Within Stillinger-Weber (force field), ordered Cd0.5Hg0.5S (F-43m, cubic) is found to have a cell volume of 1599 Å³, a number of atoms in the cell of 64 and a volume per atom of 24.99 Å³.